{"compound": "FeB-type TiSi", "space_group": "Pnma", "method": "r²SCAN", "highest zone-centre line's slope with pressure [cm⁻¹ per GPa]": 4.92, "highest zone-centre line's Grüneisen parameter": 1.63, "highest Raman-active line's slope with pressure [cm⁻¹ per GPa]": 4.92, "least Grüneisen parameter of a zone-centre line above 50 cm⁻¹": 1.04, "bulk modulus under hydrostatic pressure [GPa]": 154, "highest vibration at Γ, without the longitudinal shift [cm⁻¹]": 465}